{"compound": "SrPtAl9", "space_group": "P63/mmc", "method": "DFT-r2SCAN", "λ at the reflectance dip [nm]": 720, "reflectivity at the dip wavelength [%]": 63}